Hf2Pd9Sn (space group P4/mmm) by DFT (r2SCAN) => shear modulus G 82.5 GPa, Young's modulus (Y) 215 GPa, Poisson ratio (ν) 0.30, volumetric mass density 12.5 g/cc, bulk modulus B 184 GPa, universal elastic anisotropy index 0.26
ordered Rb0.5K0.5PtO2 (space group Amm2) by DFT (r2SCAN) => electron effective mass along the a axis 3.2 m₀
CuPt-type In0.5Ga0.5P, O_P, site 3a: 0 0 0.62 by r²SCAN with HSE06 band edges => ZPL position for hole capture by a center of charge 0 1.17 eV, structural relaxation energy after a defect of charge 0 captures a hole 0.26 eV, mean phonon energy of the q → q + 1 hole-capture transition with q = 0 29 meV, lower limit on the Huang–Rhys factor for hole capture by a center of charge 0 9.2, classical hole capture barrier (q = 0) 0.78 eV, photoluminescence peak energy for radiative recombination of a valence-band hole with the defect in charge state 0 0.90 eV
Ba2Pd3 (space group Immm) by BEEF-vdW => ΔHf -0.63 eV atom⁻¹
K2AgAs3Se6 (space group P2_1/c), N_Se, 4e site at (0.22, 0.09, 0.92), most favorable growth conditions for the defect by r²SCAN+rVV10 with HSE06 band edges => E_form (EF at midgap) 2.36 eV
NaH2I (space group P2_1/m), two-dimensional (2D) nanosheet, layer count 3 by HSE06+D3 (remark: doubtful: the cell may not be fully relaxed) => computed Eg (direct) 5.472 eV
Ag3AsO4 (silver arsenate) (space group C2/c) by r²SCAN + SOC (remark: The undoped crystal's own electrons and holes change the coefficient by 10 μV/K or more up to 10¹⁹ per cm³ at 600 K and up to 10²⁰ at 900 K, and the second set's often at heavier doping and lower temperature too. Those values, of which some even have their sign reversed, hang on the gap, and on giving electrons and holes the same relaxation time. r2SCAN usually makes a gap too narrow. HSE06 gives these bands a gap of 1.28 eV) => intrinsic conductivity per unit relaxation time (σ/τ) along the best-conducting principal axis at T = 300 K 0.0039 ×10¹⁸ per Ω m s, intrinsic conductivity per unit relaxation time (σ/τ) along the best-conducting principal axis at T = 600 K 0.36 ×10¹⁸ per Ω m s, intrinsic conductivity per unit relaxation time (σ/τ) along the best-conducting principal axis at T = 900 K 2.0 ×10¹⁸ per Ω m s, σ2/τ (undoped, 300 K) 0.0022 ×10¹⁸ per Ω m s, σ2/τ (undoped, 600 K) 0.21 ×10¹⁸ per Ω m s, σ2/τ (undoped, 900 K) 1.2 ×10¹⁸ per Ω m s
filled skutterudite LaFe4P12, Va_Fe⁰, at the Fe-rich extreme by DFT (r2SCAN) => E_f 3.11 eV